HSE06 gives Cs3Na6SbAs2O12 (I222) a computed bandgap of 4.63 eV.
r²SCAN predicts that SrScB12 (strontium scandium boride) (P4/mmm) has an orbital-resolved DOS at E_F for Sr 4d (eV⁻¹ per Sr atom) of 0.056, an orbital-resolved DOS at E_F for Sc 3d (eV⁻¹ per Sc atom) of 0.85 and an orbital-resolved DOS at E_F for B 2p (eV⁻¹ per B atom) of 0.034.
PBEsol gives In2NbVO8 (indium niobium vanadium oxide) (C2/m) (SL with (m, n) = (2, 2)) an electron band mass of 2.71 m0.
r²SCAN gives K2HfTe3O12 (R-3m) a cell volume per atom of 15.0 Å³/atom.
vdW-DF predicts that La2YSnN (P4/mmm) has a formation energy of -1.07 eV/atom.
SevenNet-0 (machine-learned potential) predicts that the Mn-Ni-Al compound Mn2NiAl3 (P4/mmm) has a frequency of the lowest Γ-point optical mode (negative values denote imaginary frequencies) of 116.5 cm^-1.
r²SCAN gives the Na-Hf-Au compound NaHfAu2 (P4/nmm) a total magnetic moment per atom of 0.00 μ_B/atom.
r2SCAN with HSE06 band edges gives a Ge-for-Al substitution in alpha-AlF3 (remark: further charges may be stable) a zero-phonon line energy E_ZPL for capture of a hole by the defect with charge -1 of 6.51 eV, a reorganization energy for hole capture by the q = -1 defect of 2.23 eV, an average phonon energy for hole capture in charge state -1 of 63 meV, a Huang–Rhys factor (lower bound) for hole capture in the -1 charge state of 35.6, a classical barrier ΔE_b for non-radiative hole capture in the -1 charge state of 2.06 eV and an emission peak energy for radiative hole capture in charge state -1 of 4.28 eV.